First-principles data

Task: estimate the SevenNet-l3i5 (machine-learned potential) result for Al2InGa2Sb5 (space group C2).
Answer: unit cell volume 623.3 Å³, number of formula units Z 2 and volume per atom 31.17 Å³

Q: What does r²SCAN give for Sc3MgRu2 (space group P4/mmm)?
A: The unit cell volume (6 atoms) is 113.3 Å³ and the volume per atom is 18.89 Å³.

Q: What does MACE-MPA-0 (machine-learned potential) give for Au2In3 (space group P-3m1)?
A: The unit cell volume is 119.9 Å³ and the number of formula units Z is 1.

Task: estimate the r²SCAN+rVV10 result for NdZnAsO (space group P4/nmm).
Answer: unit cell volume (8 atoms) 145.3 Å³

Q: What does B3LYP give for CaZr(AsO4)2 (space group I-4m2)?
A: The unit cell volume (Z = 2) is 303.6 Å³.

Task: estimate the GGA-PBEsol result for BaCaCdSb2 (space group Cmc21).
Answer: unit cell volume (20 atoms) 639.2 Å³ and volume per atom 31.96 Å³

Q: What does MACE-MPA-0 (machine-learned potential) give for InAlNSb (space group P-4m2)?
A: The unit cell volume is 165.5 Å³, the number of atoms in the cell is 8 and the volume per atom is 20.69 Å³.

Task: estimate the PET-MAD-S 1.6 (machine-learned potential) result for TiNbN2 (space group C2/m).
Answer: unit cell volume 162.4 Å³ and number of atoms in the cell 16

Task: estimate the r²SCAN+rVV10 result for CsSn3Br7 (space group C2/m).
Answer: unit cell volume 724.2 Å³ and number of formula units Z 2

Task: estimate the PET-OMAD-S (machine-learned potential) result for Li3MoO3H3 (space group R3).
Answer: unit cell volume (hexagonal axes) 294.9 Å³ and number of atoms in the cell 30

Task: estimate the PET-OMat-S (machine-learned potential) result for Ba3RhC3N3 (space group P63/m).
Answer: unit cell volume (20 atoms) 446.1 Å³

Task: estimate the HSE result for Lu6N3S2O (space group C2/m).
Answer: unit cell volume (24 atoms) 366.9 Å³

Task: estimate the r²SCAN+D3(BJ) result for K4H2ClBr (space group P2/m).
Answer: unit cell volume 221.1 Å³ and number of atoms in the cell 8

Task: estimate the r²SCAN+rVV10 result for BaAs2S4 (space group P21/c).
Answer: unit cell volume (Z = 8) 1371 Å³

Q: What does LDA give for CrCoF2Cl2 (space group Cmmm)?
A: The unit cell volume (Z = 2) is 165.8 Å³.

Task: estimate the MACE-MPA-0 (machine-learned potential) result for Ba2CdN2 (space group I4/mmm).
Answer: unit cell volume (Z = 2) 245.4 Å³ and volume per atom 24.54 Å³

Q: What does r²SCAN+rVV10 give for Ca2PtInGaAs3 (space group P3m1)?
A: The unit cell volume (8 atoms) is 184.5 Å³.

Q: What does HSE give for ZrAuAl (space group P63/mmc)?
A: The unit cell volume is 110.2 Å³ and the number of formula units Z is 2.

Q: What does MACE-MPA-0+D3(BJ) (machine-learned potential) give for Sc2O3 (space group P63/mmc)?
A: The unit cell volume (Z = 2) is 123.1 Å³.

Task: estimate the r²SCAN+U result for SrCu3Pd4O12 (space group Im-3).
Answer: unit cell volume 421.2 Å³ and number of formula units Z 2

Task: estimate the EAM (force field) result for NiAgAl2 (space group C2/m) (remark: doubtful: it relaxed to a cell whose proportions differ from the given one's by over 8%).
Answer: unit cell volume 123.7 Å³, number of atoms in the cell 8 and volume per atom 15.46 Å³

Q: What does PET-MAD-S 1.6 (machine-learned potential) give for KNa2LaI6 (space group R3)?
A: The unit cell volume (hexagonal axes) is 1289 Å³, the number of atoms in the cell is 30 and the volume per atom is 42.97 Å³.

Task: estimate the HSE result for BaSrTe2 (space group P4/mmm).
Answer: unit cell volume 163.1 Å³ and number of atoms in the cell 4

Task: estimate the r²SCAN+rVV10 result for Cs2ZnInCl5 (space group I4/mcm).
Answer: unit cell volume 1139 Å³ and number of formula units Z 4